Compound & Symmetry & Method & Result \\
\hline
tetragonal InPt$_{2}$Y$_{2}$ & P4/mbm, tetragonal & SevenNet-l3i5 (machine-learned potential) & volume of the unit cell 225.3 Å³; number of formula units Z 2 \\
rhombohedral BS & - & PET-MAD-S 1.6+D3(BJ) (machine-learned potential) & volume of the unit cell (hexagonal axes, 12 atoms) 161.9 Å³ \\
CuScInS4 & Imma & r2SCAN+rVV10 & volume of the unit cell (Z = 4) 565.9 Å³; volume per atom 20.21 Å³ \\
hexagonal CO$_{2}$ & P6$_{2}$22, hexagonal & PBE & volume of the unit cell 75.12 Å³; number of atoms in the cell 9 \\
monoclinic Ni$_{2}$PtCo & C2/m, monoclinic & PBE & volume of the unit cell 98.40 Å³; number of atoms in the cell 8; volume per atom 12.30 Å³ \\
Sn & Pm-3n & mBEEF & volume of the unit cell (8 atoms) 214.1 Å³ \\
orthorhombic Zr$_{4}$Ti$_{3}$HfN$_{2}$ & Fmmm, orthorhombic & r2SCAN & volume of the unit cell 677.8 Å³; number of formula units Z 4 \\
delta-YH2 & Fm-3m & LAK & volume of the unit cell (Z = 4) 145.0 Å³ \\
tetragonal Rh$_{3}$Zr$_{2}$Y & P4/mmm, tetragonal & PBEsol & volume of the unit cell (6 atoms) 108.2 Å³; volume per atom 18.03 Å³ \\
La2P & I41/amd & HSE06 & volume of the unit cell (Z = 4) 409.1 Å³ \\
MoGeSi & Cmmm & PET-OMat-S (machine-learned potential) & volume of the unit cell 173.3 Å³; number of atoms in the cell 12 \\
trigonal BaSiTeO$_{6}$ & P312, trigonal & HSEsol & volume of the unit cell 122.2 Å³; number of atoms in the cell 9 \\
tetragonal NbGeSb & P4/nmm, tetragonal & r2SCAN & volume of the unit cell 114.8 Å³; number of atoms in the cell 6; volume per atom 19.13 Å³ \\
tetragonal GeSnO$_{2}$ & P4/nmm, tetragonal & rev-vdW-DF2 & volume of the unit cell 128.3 Å³; number of formula units Z 2 \\
Na4MgSiGeSe6 & P1 & PBEsol & volume of the unit cell (Z = 1) 306.9 Å³ \\
NbRu2Al & Fm-3m & r2SCAN & volume of the unit cell (16 atoms) 233.1 Å³ \\
Sn2Se3 & R-3 & r2SCAN & volume of the unit cell (hexagonal axes, 30 atoms) 865.0 Å³ \\
cubic Cd$_{2}$AgRh & Fm-3m, cubic & LDA & volume of the unit cell (Z = 4) 260.4 Å³; volume per atom 16.28 Å³ \\
monoclinic Al$_{2}$InAs$_{3}$ & Cm, monoclinic & PET-OMAD-S (machine-learned potential) & volume of the unit cell (12 atoms) 294.1 Å³; volume per atom 24.51 Å³ \\
rock-salt CeN & - & r2SCAN & volume of the unit cell (8 atoms) 131.1 Å³ \\
tetragonal AlInZn & P4/nmm, tetragonal & PBEsol & volume of the unit cell (Z = 2) 113.1 Å³ \\
Pb2SeTe & I41/amd & rSCAN & volume of the unit cell 517.5 Å³; number of formula units Z 4 \\
TiGeSi2C2Sn2 & P3m1 & r2SCAN & volume of the unit cell 149.3 Å³; number of formula units Z 1 \\
tetragonal Cu$_{2}$SrO$_{3}$ & I4$_{1}$/amd, tetragonal & r2SCAN+rVV10 & volume of the unit cell (24 atoms) 328.8 Å³ \\